Computed values

With r2SCAN, harmonic, we obtain for AlSi2Y6 [P-62m, No. 189] a ratio of upper to lower edge energy of the lowest-energy phonon gap with the r2SCAN meta-GGA (taken as 1 if gapless) of 1.3, an E_ZPE (r2SCAN) of 28.6 meV/atom, a S_vib(298 K, r2SCAN) of 319.5 J/(mol K) and a volumetric lattice heat capacity CV/V at 298 K from r2SCAN harmonic phonons of 1.492 MJ/(m³·K).
With r2SCAN, we obtain for stannite CuInS4Zn2 a S_vib(50 K) of 29.6 J/(mol K), a S_vib(100 K) of 84.0 J/(mol K), a S_vib(200 K) of 179.2 J/(mol K), a S_vib(298 K) of 248.8 J/(mol K), a S_vib(600 K) of 380.8 J/(mol K) and a S_vib(1000 K) of 481.6 J/(mol K).
With r2SCAN, we obtain for Ni2YZn5 [Immm, No. 71] a formation energy relative to the convex hull of 85 meV/atom, a cohesive energy of 2.88 eV atom⁻¹, a density of states at the Fermi level of 0.44 per eV per atom, an unenhanced Sommerfeld coefficient γ of 8.40 mJ/(mol K²) and a density of 7.18 g/cm3.
With PBEsol+DMFT, we obtain for V3W5 [Im-3m, No. 229] an electronic specific heat coefficient of 11.352 mJ/(mol K²).
With PBEsol, we obtain for Ir3RuSc4 [Im-3m, No. 229] a mean linear expansion coefficient α at 300 K of 7.811 ×10⁻⁶ K⁻¹, a macroscopic Grüneisen parameter at 300 K of 1.744, a constant-pressure heat capacity (Cp) at 300 K of 188.96 J/(mol K) and an entropy S at T = 298.15 K of 247.68 J/(mol K).
Calculations on Br6K3V [R-3c, No. 167] with r2SCAN+U+rVV10 yield a CV at 50 K of 126 J/(mol K), a CV at 100 K of 198 J/(mol K), a CV at 200 K of 234 J/(mol K), a CV at 298 K of 242 J/(mol K), a CV at 600 K of 248 J/(mol K) and a CV at 1000 K of 249 J/(mol K).
Calculations on Au3CaSb [P2_1/c, No. 14] with r2SCAN yield a formation energy relative to the convex hull of 78 meV/atom, a cohesive energy of 3.46 eV atom⁻¹, a density of states at the Fermi level of 0.33 per eV per atom, an unenhanced Sommerfeld coefficient γ of 3.95 mJ/(mol K²), a density of 11.36 g/cm3 and a formation enthalpy with spin-orbit coupling of -0.473 eV atom⁻¹.
With r2SCAN, we obtain for Cs2AgF4 [I4/mmm] a formation energy relative to the convex hull of 12 meV/atom, a cohesive energy of 3.42 eV atom⁻¹, a density of states at the Fermi level of 0.12 per eV per atom, an unenhanced Sommerfeld coefficient γ of 1.89 mJ/(mol K²) and a density of 5.11 g/cm3.
With PBEsol+DMFT, we obtain for AgI4Ni [C2, No. 5] (+3% shear strain between [010] and [100]) an electronic specific heat coefficient of 25.344 mJ/(mol K²).
With r2SCAN, we obtain for As6FeIr [C2/m, No. 12] a formation energy relative to the convex hull of 14 meV/atom, a cohesive energy of 3.91 eV atom⁻¹, a density of states at the Fermi level of 0.03 per eV per atom, an unenhanced Sommerfeld coefficient γ of 0.56 mJ/(mol K²), a density of 7.77 g/cm3 and a formation enthalpy with spin-orbit coupling of -0.281 eV atom⁻¹.
Calculations on BCuHg2Se4 [I-4, No. 82] with r2SCAN, harmonic, at constant volume yield a constant-volume heat capacity at 298 K (r2SCAN, harmonic approximation) of 183.2 J/(mol K).
With r2SCAN, we obtain for SrMg3Al8 [P3m1] a formation energy relative to the convex hull of 58 meV/atom, a cohesive energy of 3.03 eV atom⁻¹, a density of states at the Fermi level of 0.41 per eV per atom, an unenhanced Sommerfeld coefficient γ of 11.6 mJ/(mol K²) and a density of 2.64 g/cm3.
With r2SCAN, we obtain for TiMo2Ge6 [C222] a formation energy relative to the convex hull of 68 meV/atom, a cohesive energy of 4.53 eV atom⁻¹, a density of states at the Fermi level of 0.32 per eV per atom, an unenhanced Sommerfeld coefficient γ of 6.75 mJ/(mol K²) and a density of 8.17 g/cm3.
Calculations on BrEuPSr [R3m, No. 160] with r2SCAN+rVV10 yield a formation energy relative to the convex hull of 9 meV/atom, a cohesive energy of 4.16 eV atom⁻¹, a density of states at the Fermi level of 0.22 per eV per atom, an unenhanced Sommerfeld coefficient γ of 2.08 mJ/(mol K²) and a density of 4.86 g/cm3.
With r2SCAN, we obtain for BaBiO3 [C2/m, No. 12] a formation energy relative to the convex hull of 45 meV/atom, a cohesive energy of 4.52 eV atom⁻¹, a density of states at the Fermi level of 0.14 per eV per atom, an unenhanced Sommerfeld coefficient γ of 1.70 mJ/(mol K²), a density of 7.72 g/cm3 and a formation enthalpy with spin-orbit coupling of -1.862 eV atom⁻¹. Experimentally, BaBiO3 (orthorhombic) has a density of 7.88 g/cm³.
With r2SCAN, we obtain for beta-BFe a S_vib(50 K) of 0.6 J/(mol K), a S_vib(100 K) of 4.8 J/(mol K), a S_vib(200 K) of 17.8 J/(mol K), a S_vib(298 K) of 30.2 J/(mol K), a S_vib(600 K) of 59.0 J/(mol K) and a S_vib(1000 K) of 83.0 J/(mol K). Measurements on it find a standard entropy of 27.7 J/(mol K) (298 K).
Calculations on SrIrZn2 [Cmcm] with r2SCAN yield a formation energy relative to the convex hull of 25 meV/atom, a cohesive energy of 3.32 eV atom⁻¹, a density of states at the Fermi level of 0.55 per eV per atom, an unenhanced Sommerfeld coefficient γ of 5.16 mJ/(mol K²), a density of 7.98 g/cm3 and a formation enthalpy with spin-orbit coupling of -0.336 eV atom⁻¹.
Calculations on Bi2InO6Y [P2_1/c, No. 14] with r2SCAN yield a CV at 50 K of 49 J/(mol K), a CV at 100 K of 108 J/(mol K), a CV at 200 K of 180 J/(mol K), a CV at 298 K of 211 J/(mol K), a CV at 600 K of 238 J/(mol K) and a CV at 1000 K of 245 J/(mol K).
Calculations on Ba2O12Pt3Rh [R-3m, No. 166] with r2SCAN yield a formation energy relative to the convex hull of 65 meV/atom, a cohesive energy of 4.55 eV atom⁻¹, a density of states at the Fermi level of 0.26 per eV per atom, an unenhanced Sommerfeld coefficient γ of 11.2 mJ/(mol K²), a density of 7.75 g/cm3 and a formation enthalpy with spin-orbit coupling of -1.191 eV atom⁻¹.
With r2SCAN, we obtain for MgPPd3 [P2_1/c, No. 14] a formation energy relative to the convex hull of 64 meV/atom, a cohesive energy of 4.07 eV atom⁻¹, a density of states at the Fermi level of 0.43 per eV per atom, an unenhanced Sommerfeld coefficient γ of 5.10 mJ/(mol K²) and a density of 7.90 g/cm3.
Calculations on AgIn7La2 [P4mm, No. 99] with r2SCAN yield a formation energy relative to the convex hull of 64 meV/atom, a cohesive energy of 3.18 eV atom⁻¹, a density of states at the Fermi level of 0.28 per eV per atom, an unenhanced Sommerfeld coefficient γ of 6.6 mJ/(mol K²) and a density of 7.39 g/cm3.
Calculations on BSi2As [I-42d] with PBEsol yield a minimum optical phonon frequency ω_min at the Γ point (imaginary modes negative) of 142.9 cm^-1, a mean linear expansion coefficient α at 300 K of 3.628 ×10⁻⁶ K⁻¹, a macroscopic Grüneisen parameter at 300 K of 0.632, a constant-pressure heat capacity (Cp) at 300 K of 74.96 J/(mol K) and an entropy S at T = 298.15 K of 72.72 J/(mol K).
With r2SCAN, we obtain for O6Pa2Pb [P-3m1, No. 164] a CV at 50 K of 45.0 J/(mol K), a CV at 100 K of 93.6 J/(mol K), a CV at 200 K of 156.6 J/(mol K), a CV at 298 K of 186.3 J/(mol K), a CV at 600 K of 213.3 J/(mol K) and a CV at 1000 K of 220.5 J/(mol K).
With r2SCAN, we obtain for O8Te3Yb [P-1, No. 2] a formation energy relative to the convex hull of 47 meV/atom, a cohesive energy of 4.19 eV atom⁻¹, a density of states at the Fermi level of 0.46 per eV per atom, an unenhanced Sommerfeld coefficient γ of 13.0 mJ/(mol K²), a density of 7.04 g/cm3 and a formation enthalpy with spin-orbit coupling of -1.550 eV atom⁻¹.
Calculations on CdMgS4Zn2 [I-42m, No. 121] with r2SCAN yield a CV at 50 K of 49.6 J/(mol K), a CV at 100 K of 103.2 J/(mol K), a CV at 200 K of 160.8 J/(mol K), a CV at 298 K of 180.0 J/(mol K), a CV at 600 K of 194.4 J/(mol K) and a CV at 1000 K of 197.6 J/(mol K).
With r2SCAN, we obtain for InNi6Ti [P4/mmm, No. 123] a formation energy relative to the convex hull of 25 meV/atom, a cohesive energy of 4.64 eV atom⁻¹, a density of states at the Fermi level of 0.64 per eV per atom, an unenhanced Sommerfeld coefficient γ of 12.00 mJ/(mol K²) and a density of 8.92 g/cm3.
Calculations on Ba2GaPd2 [R-3m, No. 166] with r2SCAN+rVV10 yield a formation energy relative to the convex hull of 58 meV/atom, a cohesive energy of 3.86 eV atom⁻¹, a density of states at the Fermi level of 0.57 per eV per atom, an unenhanced Sommerfeld coefficient γ of 6.75 mJ/(mol K²) and a density of 5.81 g/cm3.
With r2SCAN, we obtain for AuSeY2 [Cmcm, No. 63] a formation energy relative to the convex hull of 4 meV/atom, a cohesive energy of 5.05 eV atom⁻¹, a density of states at the Fermi level of 0.47 per eV per atom, an unenhanced Sommerfeld coefficient γ of 4.44 mJ/(mol K²), a density of 7.80 g/cm3 and a formation enthalpy with spin-orbit coupling of -1.525 eV atom⁻¹.
With r2SCAN, we obtain for Ni3Sn4 [C2/m, No. 12] a CV at 50 K of 59.5 J/(mol K), a CV at 100 K of 123.2 J/(mol K), a CV at 200 K of 158.9 J/(mol K), a CV at 298 K of 167.3 J/(mol K), a CV at 600 K of 172.9 J/(mol K) and a CV at 1000 K of 173.6 J/(mol K). Measurements on Ni3Sn4 (C2/m) find a heat capacity of 177 J/(mol K) (298 K).
With r2SCAN, we obtain for Se7Si3Y10 [C2/m, No. 12] a formation energy relative to the convex hull of 0.0 meV/atom, a cohesive energy of 5.43 eV atom⁻¹, a density of states at the Fermi level of 0.33 per eV per atom, an unenhanced Sommerfeld coefficient γ of 15.4 mJ/(mol K²) and a density of 5.19 g/cm3.
With r2SCAN, we obtain for CuPdScZr [F-43m, No. 216] a formation energy relative to the convex hull of 85 meV/atom, a cohesive energy of 4.88 eV atom⁻¹, a density of states at the Fermi level of 0.82 per eV per atom, an unenhanced Sommerfeld coefficient γ of 7.76 mJ/(mol K²) and a density of 7.15 g/cm3.
With PBEsol+DMFT, we obtain for LaNiSb2 [P4/nmm, No. 129] (-0.5% biaxial strain in the (110) plane) an electronic specific heat coefficient of 7.028 mJ/(mol K²).